Computed values

compound & space group & system & method & remark & result \\
\hline
Na$_{2}$FeIO$_{6}$ & P2$_{1}$/c & - & r2SCAN & - & hole mass (along b) 0.83 m_e; hole mass (along a) 1.2 m_e \\
PtCr$_{2}$O$_{6}$ & Pnnm & absolute temperature 300 K & r²SCAN+U & - & frequency below which heat is carried (50%) 75 cm-1; frequency below which heat is carried (90%) 169 cm-1 \\
BaAu$_{2}$Zn$_{4}$ & Pnma & - & r2SCAN & - & volume 20.6 Å³ per atom \\
Cs2KBiF6 & Fm-3m & - & r2SCAN & - & electron density of states mass 4.8 m_e; effective density of conduction states at 300 K 2.6e+20 per cm³; distance to the next conduction band 0.13 eV; hole mass 3.9 m_e; hole density of states mass 7.8 m_e; effective density of valence states at 300 K 5.5e+20 per cm³ \\
a-SiO$_{0.4}$N$_{1.07}$ & - & - & r²SCAN+rVV10 & a learned potential made the glass & harmonic heat capacity (100 K) 0.170 J/(g K); harmonic heat capacity (150 K) 0.320 J/(g K); harmonic heat capacity (200 K) 0.461 J/(g K); harmonic heat capacity (250 K) 0.585 J/(g K); harmonic heat capacity (300 K) 0.691 J/(g K); harmonic heat capacity (400 K) 0.851 J/(g K) \\
Cu$_{2}$Ag$_{5}$ & C2/m & - & r2SCAN & - & absorption of a small sphere in water (400 to 700 nm) 38 μm²/μm³; absorption of a small sphere in water (700 to 1350 nm) 0.62 μm²/μm³ \\
Nb$_{2}$Fe$_{3}$Sn$_{2}$ & R3m & - & HSE06 & - & theoretical band gap 1.36 eV \\
ZnMnO(PO$_{4}$) & C2/c & - & r²SCAN+U & - & gap slope with pressure 44.7 meV/GPa; theoretical gap slope with log volume -6.30 eV; theoretical least direct gap slope with log volume -6.30 eV; log moment slope with log volume 0.17; hydrostatic bulk modulus 141 GPa \\
Be2PoTe & P-4m2 & interstitial H & r²SCAN, against HSE06's band edges & - & defect's donor level, below the conduction-band bottom 1.45 eV; defect's deepest level, from the nearer band edge 0.64 eV; defect's acceptor level, above the valence-band top 0.64 eV; formation energy of interstitial H⁺ at the valence-band top 1.46 eV \\
Y3Pd2Sn3 & P-62m & 119Sn Mössbauer spectrum & r2SCAN & - & isomer shift against CaSnO3 or SnO2 (Sn) 1.99 mm/s; quadrupole splitting (Sn) 0.95 mm/s; field gradient Vzz (Sn) -11.3 ×10²¹ V/m²; field gradient's asymmetry (Sn) 0.31 \\
Nb$_{5}$GaSb$_{2}$(101) surface & I4/mcm & - & the study of adsorption in HSE06 (starting from r²SCAN's structures) & - & adsorption energy of O by HSE06 -2.267 eV \\
cobaltous oxide & P4$_{2}$/mmc & - & SevenNet-0 (machine-learned potential) & - & lowest optical phonon at the zone centre (negative if imaginary) 98.34 cm⁻¹ \\
La$_{2}$ThS$_{5}$ & Pnma & - & r2SCAN & - & mean phonon frequency (La) 106 cm-1; mean phonon frequency (Th) 103 cm-1; mean phonon frequency (S) 219 cm-1 \\
baddeleyite (zirconium(IV) oxide) & - & Ge$_\text{Zr}$–N$_\text{O}$ & r2SCAN & the host may rearrange around Ge_Zr–N_O(+7); Ge_Zr–N_O(+7) may not be converged; Ge_Zr–N_O(+5) has rearranged away from the named sites & transition level above valence band (+7/+5) -0.44 eV \\
Ti$_{3}$MnPd$_{4}$ & P4/mmm & biaxially strained by -2.4% in the (001) plane & r²SCAN+rVV10 & - & theoretical band gap 0.00 eV \\
TiFeCoAl & F-43m & - & r2SCAN & - & bulk modulus 207 GPa \\
YBi$_{2}$FeO$_{6}$ & R3 & - & r²SCAN+U & - & energy above hull 87 meV/atom; density 7.68 g/cm³; formation energy with spin-orbit coupling -1.945 eV/atom \\
SrZn$_{2}$Al$_{5}$ & Immm & - & r2SCAN & - & interband ε2 (3 eV) 19; interband ε2 (5 eV) 3.0 \\
Sn2OFBr & Cmme & - & r²SCAN+D3(BJ)-ATM & - & volume 20.1 Å³ per atom \\
YZr$_{2}$Cu$_{6}$ & P6/mmm & - & r2SCAN & - & states at the Fermi level 0.66 per eV per atom \\
Cs5NbS4F2 & Amm2 & - & HSE06 & - & theoretical band gap 3.75 eV \\
YPdSb & P6$_{3}$mc & - & r2SCAN & - & resistivity times mean free path along worst axis 210 ×10⁻¹⁶ Ω m² \\
Na$_{3}$BiO$_{3}$ & I$\bar{4}$3m & - & r2SCAN & - & energy above hull 0.0 meV/atom; cohesive energy 3.57 eV/atom; density 4.88 g/cm³; formation energy with spin-orbit coupling -1.517 eV/atom \\
gallium(II) oxide & P4$_{1}$2$_{1}$2 & point defect H$_\text{i}$, under the most favorable growth conditions for the defect & r²SCAN with HSE06 band edges & - & formation energy with Fermi level in mid gap 1.72 eV \\